formula, symmetry, functional, remark, result
NaPd7CdTlB2, "Pmma, No. 51", DFT (r2SCAN), -, cell volume V 367.7 Å³; number of atoms in the cell 24; volume per atom 15.32 Å³
Mg2RhPd9, P4/mmm, DFT (r2SCAN), -, cell volume V 180.0 Å³; number of atoms in the cell 12
ZnIn2, "I4/mcm, No. 140", hybrid DFT (HSE06), -, cell volume V 271.5 Å³; number of atoms in the cell 12; volume per atom 22.63 Å³
Rb2BiNbO6, "Fm-3m, No. 225", rSCAN, -, cell volume V (40 atoms) 567.6 Å³
Mg5Y, "Cmmm, No. 65", DFT (r2SCAN), -, cell volume V (12 atoms) 292.0 Å³
In5AlP5Sb, "P3m1, No. 156", GFN1-xTB (tight binding), -, cell volume V (Z = 1) 318.5 Å³
Tl2Zr(BO3)2, "R-3m, No. 166", r²SCAN+rVV10, -, "cell volume V (hexagonal axes, Z = 3) 460.3 Å³"
MgNiO2, "R-3m, No. 166", DFT-PBE, -, cell volume V (hexagonal axes) 113.5 Å³; number of formula units Z 3
KAlTe2, "C2/c, No. 15", r²SCAN+rVV10, -, cell volume V 2250 Å³; number of atoms in the cell 64; volume per atom 35.16 Å³
InAlAsSb, "P4/mmm, No. 123", optB88-vdW, -, cell volume V 98.68 Å³; number of formula units Z 1; volume per atom 24.67 Å³
PrPt, Cmcm, DFT (r2SCAN), -, cell volume V 197.4 Å³; number of formula units Z 4
CeNiAlSi3, Cmcm, DFT-PBEsol, -, cell volume V (24 atoms) 380.6 Å³
Gd6CoTe2, P-62m, DFT-PBEsol, -, cell volume V (Z = 1) 232.1 Å³
zinc-blende ZnS, "F-43m, No. 216", DFT (LDA), -, cell volume V 152.3 Å³; number of formula units Z 4
HfTa2C3, "C2/m, No. 12", DFT-PBEsol, -, cell volume V (12 atoms) 136.0 Å³; volume per atom 11.33 Å³
HfNbN2, "P4/mmm, No. 123", DFT-PBEsol, -, cell volume V (Z = 1) 43.62 Å³; volume per atom 10.90 Å³
IrNi3Cu4, "Cmm2, No. 35", DFT-PBEsol, -, cell volume V (Z = 2) 182.0 Å³
Ag24SeS7F8, R3, DFT (r2SCAN), -, cell volume V (hexagonal axes) 2154 Å³; number of formula units Z 3
Mn3SnN, "Cmcm, No. 63", hybrid DFT (HSE06), doubtful: it relaxed to a cell whose proportions differ from the given one's by over 8%, cell volume V 326.1 Å³; number of formula units Z 4; volume per atom 16.31 Å³
Be3Zn2CdSe3Te3, "Cm, No. 8", PET-MAD-S 1.6 (machine-learned potential), -, cell volume V (24 atoms) 572.1 Å³; volume per atom 23.84 Å³
HfSeS, "P3m1, No. 156", DFT (r2SCAN), -, cell volume V (3 atoms) 75.18 Å³
NbSSe, "P-3m1, No. 164", PBE+D3(BJ), -, cell volume V (Z = 2) 119.8 Å³; volume per atom 19.96 Å³
Ba3ZrSnO6, "R-3, No. 148", DFT (r2SCAN), -, cell volume V (hexagonal axes) 1191 Å³; number of formula units Z 6; volume per atom 18.04 Å³
CaY2SnO6, "R3, No. 146", SevenNet-0 (machine-learned potential), -, "cell volume V (hexagonal axes, Z = 3) 430.4 Å³"
Mg4InGa3, "P4/mmm, No. 123", DFT (r2SCAN), -, cell volume V 158.6 Å³; number of formula units Z 1
Mn4AuC2As, P-6m2, DFT-PBEsol, -, cell volume V (Z = 1) 89.49 Å³
InTiTe2, "P-3m1, No. 164", r²SCAN+rVV10, -, cell volume V (4 atoms) 111.3 Å³
ZrNb2MoGe4, "R-3m, No. 166", DFT (r2SCAN), -, cell volume V (hexagonal axes) 414.6 Å³; number of formula units Z 3; volume per atom 17.28 Å³
RhCo, R-3m, DFT-PBEsol, -, "cell volume V (hexagonal axes, Z = 3) 73.28 Å³; volume per atom 12.21 Å³"
Ca3(BO3)As, "R-3c, No. 167", DFT (r2SCAN), -, "cell volume V (hexagonal axes, 48 atoms) 766.6 Å³; volume per atom 15.97 Å³"
YGe2SbTe5, P3m1, rev-vdW-DF2, -, cell volume V (Z = 1) 272.6 Å³
WMoN2, "P63/mmc, No. 194", PET-MAD-S 1.6 (machine-learned potential), -, cell volume V (8 atoms) 80.67 Å³